Calculated properties

With r2SCAN meta-GGA, we obtain for tetragonal Rh$_2$Ni$_5$Co [I4/mmm, no. 139] a unit cell volume (16 atoms) of 185.0 Å³.